First-principles data

* monoclinic MgGaAlGe [No. 6]: r²SCAN conventional cell volume 73.92 Å³, number of formula units Z 1
* ZrGe2SiO8 [Pmmm]: rigid-ion Morse (force field) conventional cell volume (12 atoms) 120.0 Å³
* anti-Ruddlesden-Popper Sr4Sb2O [I4/mmm]: r²SCAN unit cell volume (Z = 2) 429.1 Å³
* monoclinic BaPd2S4 [No. 11]: r²SCAN+rVV10 conventional cell volume (Z = 2) 307.6 Å³
* K2Ti3Cl9 [P-1]: r²SCAN+U+rVV10 volume of the conventional unit cell 716.5 Å³, number of formula units Z 2, volume per atom 25.59 Å³
* NbSe [C2/m]: r²SCAN+rVV10 unit cell volume 619.8 Å³, number of formula units Z 16, volume per atom 19.37 Å³
* rhombohedral Pb7SBr12 [No. 148]: r²SCAN+rVV10 unit cell volume (hexagonal axes, Z = 3) 2150 Å³
* HfZrO4 (HZO) [No. 88]: PET-OMAD-S (machine-learned potential) cell volume 263.5 Å³, number of atoms in the cell 24
* monoclinic MnRh2Ni6 [No. 12]: SevenNet-0 (machine-learned potential) cell volume V (18 atoms) 211.9 Å³
* monoclinic As5Te7At [No. 8]: r²SCAN+rVV10 unit cell volume (26 atoms) 789.1 Å³
* Ca3Ag3AsP2 [P-6]: SevenNet-0 (machine-learned potential) unit-cell volume (9 atoms) 186.7 Å³
* triclinic C14H12O8S4 [No. 2]: r²SCAN+D4 cell volume V 423.2 Å³, number of formula units Z 1
* rhombohedral KF2H [No. 166]: GGA-PBEsol cell volume V (hexagonal axes, 12 atoms) 203.5 Å³, volume per atom 16.96 Å³
* cubic MoReO6 [No. 225]: r²SCAN volume of the conventional unit cell (32 atoms) 427.5 Å³
* NaCl-type neodymium monosulfide: r²SCAN unit cell volume 192.5 Å³, number of formula units Z 4, volume per atom 24.06 Å³
* rhombohedral SnSi4C5 [No. 160]: GFN1-xTB (tight binding) cell volume V (hexagonal axes, 30 atoms) 349.0 Å³, volume per atom 11.63 Å³
* hexagonal Nd3Fe6Rh3Si5 [No. 189]: GGA-PBE volume of the conventional unit cell (17 atoms) 247.4 Å³
* CdI2-type palladium ditelluride: revTPSS unit-cell volume (3 atoms) 72.99 Å³, volume per atom 24.33 Å³
* orthorhombic AlB2Sb3 [No. 63]: rev-vdW-DF2 cell volume V (Z = 4) 503.9 Å³
* Ti3InC2 MAX phase: r²SCAN cell volume V (12 atoms) 160.7 Å³
* orthorhombic Cs2BaAu4 [No. 71]: r²SCAN volume of the conventional unit cell 484.8 Å³, number of atoms in the cell 14
* orthorhombic ZrSnO4 [No. 65]: HSE unit cell volume 149.0 Å³, number of atoms in the cell 12
* hexagonal InMoS2 [No. 187]: r²SCAN+rVV10 unit cell volume 78.88 Å³, number of formula units Z 1
* rhombohedral GePTe3 [No. 148]: HSE06+D3(BJ) unit-cell volume (hexagonal axes, 30 atoms) 808.8 Å³
* cubic RuCo [No. 221]: MACE-MPA-0 (machine-learned potential) unit cell volume (2 atoms) 25.09 Å³
* Y5Ir4Au [P4/mmm]: r²SCAN volume of the unit cell 205.7 Å³, number of atoms in the cell 10, volume per atom 20.57 Å³
* tetragonal Bi2CuO4 (copper bismuthate) [No. 130]: r²SCAN+U cell volume 423.1 Å³, number of formula units Z 4
* MgCoO2 [R-3m]: MACE-MPA-0 (machine-learned potential) cell volume V (hexagonal axes) 118.9 Å³, number of atoms in the cell 12
* orthorhombic Hf2PtAl [No. 38]: r²SCAN unit cell volume (Z = 2) 150.2 Å³
* tetragonal Ta3W2Co [No. 123]: GGA-PBEsol cell volume 94.21 Å³, number of formula units Z 1
* trigonal MgSiN2 (magnesium silicon nitride) [No. 156]: GGA-PBE unit cell volume (4 atoms) 44.43 Å³
* monoclinic AlTaO4 (aluminium tantalate) [No. 12]: r²SCAN unit-cell volume (24 atoms) 282.0 Å³